Crystal & Symmetry & Method & Result \\
\hline
BaYAgO3 & C2/m, monoclinic & r²SCAN & conventional cell volume 383.0 Å³; number of formula units Z 4 \\
La2V2B3 & C2/m & GGA-PBEsol & unit-cell volume 247.9 Å³; number of atoms in the cell 14 \\
CdSnGe2As4 & I-4, tetragonal & AM05 & cell volume 428.6 Å³; number of formula units Z 2 \\
Mg5HgSTe3Se2 & Cm, monoclinic & MACE-MPA-0 (machine-learned potential) & unit cell volume 731.0 Å³; number of atoms in the cell 24; volume per atom 30.46 Å³ \\